- cubic ZnS(100)/hexagonal ZnO(11-20) stack: r2SCAN+rVV10 work of separation per unit area 1.41 J m⁻², shortest interatomic distance across the interface 1.92 Å, dipole-induced potential shift at the interface -0.42 eV
- Fe(110) on Ga2O3(01−12) (corundum structure): r2SCAN+rVV10 (remark: this method failed a lab check: a work of adhesion's change between two substrates) interface separation energy 2.19 J m⁻², Wad (capped at 2γ_metal) 2.19 J m⁻², equilibrium wetting angle θeq 103 deg
- cubic CdS(100)/orthorhombic Cs2Se3(010) stack: r2SCAN+rVV10 work of separation per unit area 0.552 J m⁻², shortest interatomic distance across the interface 2.78 Å, dipole-induced potential shift at the interface 2.65 eV
- WC-type MoP(0001)/PbFCl-type NdSF(001) stack: r2SCAN+rVV10 (remark: this method failed a lab check: work of separation) work of separation per unit area 2.36 J m⁻²
- rock-salt ErAs(100)/defect chalcopyrite ZnIn2Te4(100) stack: r2SCAN+rVV10 (remark: this method failed a lab check: work of separation) work of separation per unit area 0.34 J m⁻²
- Pd(001) on top of K2NiF4-type Sr2TiO4(001): r2SCAN+rVV10 (remark: this method failed a lab check: a work of adhesion's change between two substrates) interface separation energy 1.24 J m⁻², Wad (capped at 2γ_metal) 1.24 J m⁻², equilibrium wetting angle θeq 114 deg
- orthorhombic YAlO3(001)/trigonal SrSb2O6(10-11) stack: r2SCAN+rVV10 work of separation per unit area 1.19 J m⁻², shortest interatomic distance across the interface 1.90 Å, dipole-induced potential shift at the interface 0.13 eV
- 4H SiC(11-20) on R-3c Fe2O3(01-12): r2SCAN+rVV10 work of separation per unit area 3.33 J m⁻², shortest interatomic distance across the interface 1.67 Å, dipole-induced potential shift at the interface 0.90 eV
- cubic V3Sb(100)/hexagonal CdS(11-20) stack: r2SCAN+rVV10 (remark: this method failed a lab check: work of separation) work of separation per unit area 2.19 J m⁻²
- P4mm PbTiO3(210) on Fm-3m CsF(100): r2SCAN+rVV10 work of separation per unit area 1.09 J m⁻², shortest interatomic distance across the interface 1.92 Å, dipole-induced potential shift at the interface 1.28 eV
- cubic PbSe(100)/cubic NaBr(100) stack: r2SCAN+rVV10 work of separation per unit area 0.510 J m⁻², shortest interatomic distance across the interface 3.04 Å, dipole-induced potential shift at the interface 0.356 eV
- tetragonal Rb2HgO2(001)/tetragonal CuInSe2(101) stack: r2SCAN+rVV10 work of separation per unit area 0.190 J m⁻², shortest interatomic distance across the interface 3.37 Å, dipole-induced potential shift at the interface -1.71 eV